Calculated properties

We ran DFT-r2SCAN on Rh$_2$In$_5$ in #12 and found that its energy above the convex hull is 57 meV atom⁻¹, its E$_{coh}$ is 3.62 eV/atom, its density of states at the Fermi energy is 0.28 per eV per atom, its Sommerfeld constant without mass enhancement is 4.62 mJ/(mol K²) and its volumetric mass density is 9.10 g/cc. We ran DFT-r2SCAN on PdZn$_{15}$ in #187 and found that its energy above the convex hull is 1 meV atom⁻¹, its E$_{coh}$ is 1.74 eV/atom, its density of states at the Fermi energy is 0.15 per eV per atom, its Sommerfeld constant without mass enhancement is 5.8 mJ/(mol K²) and its volumetric mass density is 8.08 g/cc. We ran r²SCAN+rVV10, harmonic on Sc$_4$SbTe$_3$ in #139 and found that its highest phonon frequency calculated with r2SCAN is 226 cm⁻¹, its entropy of lattice vibrations at 298 K at the r2SCAN level is 309.6 J/(mol K), its largest-magnitude imaginary frequency in the r2SCAN phonon spectrum (shown as negative, 0 if none) is 0 cm⁻¹, its RMS displacement of Te along one axis at 0 K (r2SCAN) is 0.0384 Å, its tellurium phonon band centre ω$_{av}$ (r2SCAN) is 111 cm⁻¹ and its tellurium mean force constant ⟨F⟩ calculated with r2SCAN is 112 N/m. We ran DFT-r2SCAN on Pd$_{15}$PtBi$_4$ in #123 and found that its energy above the convex hull is 15 meV atom⁻¹, its E$_{coh}$ is 4.01 eV/atom, its density of states at the Fermi energy is 0.37 per eV per atom, its Sommerfeld constant without mass enhancement is 17.6 mJ/(mol K²), its volumetric mass density is 13 g/cc and its formation energy with SOC is -0.146 eV/atom. We ran DFT-r2SCAN on Ca$_2$Ru$_3$RhSi$_4$ in #115 and found that its energy above the convex hull is 3 meV atom⁻¹, its E$_{coh}$ is 5.57 eV/atom, its density of states at the Fermi energy is 0.45 per eV per atom, its Sommerfeld constant without mass enhancement is 10.6 mJ/(mol K²) and its volumetric mass density is 5.92 g/cc. When Ti$_2$Co$_2$IrPtAl$_2$ in #115 is calculated with DFT-r2SCAN, the energy above the convex hull is 0.0 meV atom⁻¹, the E$_{coh}$ is 5.74 eV/atom, the density of states at the Fermi energy is 0.35 per eV per atom, the Sommerfeld constant without mass enhancement is 6.48 mJ/(mol K²), the volumetric mass density is 9.92 g/cc and the formation energy with SOC is -0.889 eV/atom. When VSiO$_2$ in #166 is calculated with PBEsol+DMFT, the electronic specific-heat coefficient γ is 11.168 mJ/(mol K²). We ran DFT-r2SCAN on Y$_2$Fe$_5$B$_4$ in #69 and found that its energy above the convex hull is 55 meV atom⁻¹, its E$_{coh}$ is 5.42 eV/atom, its density of states at the Fermi energy is 0.28 per eV per atom, its Sommerfeld constant without mass enhancement is 7.3 mJ/(mol K²) and its volumetric mass density is 6.35 g/cc. We ran PBEsol+DMFT on FeCoNi$_3$ in #160 (external pressure of 16 GPa) and found that its electronic specific-heat coefficient γ is 67.30 mJ/(mol K²). We ran PBEsol+DMFT on YRu$_3$Ni$_2$ in #191 and found that its electronic specific-heat coefficient γ is 16.404 mJ/(mol K²). We ran DFT-r2SCAN on Tb$_3$Ni$_{19}$B$_{10}$ in #12 and found that its energy above the convex hull is 11 meV atom⁻¹, its density of states at the Fermi energy is 0.52 per eV per atom, its Sommerfeld constant without mass enhancement is 39.0 mJ/(mol K²) and its volumetric mass density is 8.70 g/cc. We ran DFT-r2SCAN on perovskite CaPdH3 in Pm-3m and found that its energy above the convex hull is 0.0 meV atom⁻¹, its E$_{coh}$ is 3.21 eV/atom, its density of states at the Fermi energy is 0.12 per eV per atom, its Sommerfeld constant without mass enhancement is 1.45 mJ/(mol K²) and its volumetric mass density is 4.90 g/cc. When MgCu2P2 in P-3m1 is calculated with DFT-r2SCAN, the energy above the convex hull is 95 meV atom⁻¹, the E$_{coh}$ is 3.52 eV/atom, the density of states at the Fermi energy is 0.46 per eV per atom, the Sommerfeld constant without mass enhancement is 5.45 mJ/(mol K²) and the volumetric mass density is 4.53 g/cc. When CaEuAu$_2$Ge$_2$ in #44 is calculated with DFT-r2SCAN, the energy above the convex hull is 7 meV atom⁻¹, the E$_{coh}$ is 3.94 eV/atom, the density of states at the Fermi energy is 0.35 per eV per atom, the Sommerfeld constant without mass enhancement is 5.04 mJ/(mol K²), the volumetric mass density is 9.34 g/cc and the formation energy with SOC is -0.809 eV/atom. We ran r²SCAN, harmonic on Ti$_2$Os$_2$Ir$_2$ZnSi in #166 (element: Zn) and found that its ω$_{upper}$/ω$_{lower}$ of the lowest phonon gap (r2SCAN, 1 if none) is 1.04, its r2SCAN ZPE is 37.8 meV atom⁻¹, its entropy of lattice vibrations at 298 K at the r2SCAN level is 230.4 J/(mol K), its zinc phonon band centre ω$_{av}$ (r2SCAN) is 195 cm⁻¹, its zinc mean force constant ⟨F⟩ calculated with r2SCAN is 154 N/m and its RMS displacement of Zn along one axis at 0 K (r2SCAN) is 0.0378 Å. We ran DFT-r2SCAN on ordered Zr$_{0.5}$Ti$_{1.5}$Rh$_3$ in #11 and found that its energy above the convex hull is 20 meV atom⁻¹, its E$_{coh}$ is 6.08 eV/atom, its density of states at the Fermi energy is 0.55 per eV per atom, its Sommerfeld constant without mass enhancement is 6.50 mJ/(mol K²) and its volumetric mass density is 9.43 g/cc. When La$_5$YCo$_3$ in #12 is calculated with DFT-r2SCAN, the energy above the convex hull is 101 meV atom⁻¹, the E$_{coh}$ is 4.19 eV/atom, the density of states at the Fermi energy is 0.72 per eV per atom, the Sommerfeld constant without mass enhancement is 15.21 mJ/(mol K²) and the volumetric mass density is 5.97 g/cc. When Ca3MoO6 in R-3 is calculated with first-order quasi-harmonic phonons in HSE06 (with r²SCAN's k-mesh correction), the α$_L$ (directional avg., 300 K, HSE06) is 9.0 10⁻⁶/K, the mean linear thermal expansion coefficient from 300 to 1000 K calculated with HSE06 is 10.4 10⁻⁶/K, the mode-averaged Gruneisen parameter ⟨γ⟩ from HSE06 at T = 300 K is 1.29, the thermal pressure coefficient γ$_V$ at 300 K calculated with HSE06 is 3.02 MPa/K, the HSE06-calculated bulk modulus in the Reuss approximation at T = 300 K is 110.0 GPa and the HSE06 isobaric heat capacity at 300 K is 198 J/(mol K). We ran r²SCAN, harmonic on Ba$_7$MgTa$_{16}$O$_{48}$ in #8 and found that its ω$_{upper}$/ω$_{lower}$ of the lowest phonon gap (r2SCAN, 1 if none) is 1.06, its r2SCAN ZPE is 65.8 meV atom⁻¹ and its entropy of lattice vibrations at 298 K at the r2SCAN level is 1642 J/(mol K). We ran r²SCAN+rVV10, harmonic, at constant volume on CsV$_3$O$_8$ in #11 and found that its isochoric heat capacity at 298 K from r2SCAN harmonic lattice dynamics is 217 J/(mol K). When NiRh14Al in P4/mmm is calculated with DFT-r2SCAN, the energy above the convex hull is 36 meV atom⁻¹, the E$_{coh}$ is 5.39 eV/atom, the density of states at the Fermi energy is 1.11 per eV per atom, the Sommerfeld constant without mass enhancement is 41.9 mJ/(mol K²) and the volumetric mass density is 11.68 g/cc. When Ti$_3$Co$_2$Cu in #164 is calculated with PBEsol+DMFT, the electronic specific-heat coefficient γ is 27.720 mJ/(mol K²). When Ca$_2$Pt$_5$Ge$_3$ in #72 is calculated with DFT-r2SCAN, the energy above the convex hull is 19 meV atom⁻¹, the E$_{coh}$ is 5.25 eV/atom, the density of states at the Fermi energy is 0.52 per eV per atom, the Sommerfeld constant without mass enhancement is 12.2 mJ/(mol K²), the volumetric mass density is 11.26 g/cc and the formation energy with SOC is -0.802 eV/atom. When a (110)-oriented surface of Mg$_5$Ni in #123 (4.4 Å thick layer) is calculated with PBEsol+DMFT, the electronic specific-heat coefficient γ is 9.120 mJ/(mol K²). When LaCo$_2$Ga in #194 (at the lattice parameters of LaPd$_2$Ga) is calculated with PBEsol+DMFT, the electronic specific-heat coefficient γ is 24.776 mJ/(mol K²). When Ti$_8$CrGa$_2$ in #71 is calculated with DFT-r2SCAN, the energy above the convex hull is 65 meV atom⁻¹, the E$_{coh}$ is 4.43 eV/atom, the density of states at the Fermi energy is 0.73 per eV per atom, the Sommerfeld constant without mass enhancement is 18.9 mJ/(mol K²) and the volumetric mass density is 5.29 g/cc. We ran DFT-r2SCAN on MgPd$_2$Ag in #123 and found that its energy above the convex hull is 4 meV atom⁻¹, its E$_{coh}$ is 3.63 eV/atom, its density of states at the Fermi energy is 0.26 per eV per atom, its Sommerfeld constant without mass enhancement is 2.44 mJ/(mol K²) and its volumetric mass density is 9.06 g/cc. When MoBe$_3$ in #221 is calculated with r²SCAN, harmonic, the ω$_{upper}$/ω$_{lower}$ of the lowest phonon gap (r2SCAN, 1 if none) is 1.14, the r2SCAN ZPE is 80.2 meV atom⁻¹ and the entropy of lattice vibrations at 298 K at the r2SCAN level is 52.4 J/(mol K). When La$_2$Pd$_4$SnGe$_3$ in #115 is calculated with DFT-r2SCAN, the energy above the convex hull is 15 meV atom⁻¹, the E$_{coh}$ is 4.78 eV/atom, the density of states at the Fermi energy is 0.60 per eV per atom, the Sommerfeld constant without mass enhancement is 14.1 mJ/(mol K²), the volumetric mass density is 8.52 g/cc and the formation energy with SOC is -0.863 eV/atom. We ran DFT-r2SCAN on ScMg$_3$Rh$_4$ in #166 and found that its energy above the convex hull is 0.0 meV atom⁻¹, its E$_{coh}$ is 4.53 eV/atom, its density of states at the Fermi energy is 0.43 per eV per atom, its Sommerfeld constant without mass enhancement is 8.16 mJ/(mol K²) and its volumetric mass density is 7.25 g/cc. We ran PBEsol+DMFT on Ta$_3$Mo$_5$ in #155 and found that its electronic specific-heat coefficient γ is 18.520 mJ/(mol K²). When CuPt₆Y₂B in R-3m is calculated with DFT-r2SCAN, the energy above the convex hull is 72 meV atom⁻¹, the E$_{coh}$ is 6.11 eV/atom, the density of states at the Fermi energy is 0.39 per eV per atom, the Sommerfeld constant without mass enhancement is 9.1 mJ/(mol K²), the volumetric mass density is 13.58 g/cc and the formation energy with SOC is -0.843 eV/atom.